Crystal, Space group, Case, Functional, "Pairing energy ((Mg_Hf–Sc_Hf)[3−] from Mg_Hf[2−] + Sc_Hf[−], positive = bound) [eV]"
ordered Hf0.5Zr0.5O2, "Pc, monoclinic", "Sc at the Hf position complexed with Mg at the Hf position (Sc_Hf–Mg_Hf), an ordered alloy", PBE0, -0.28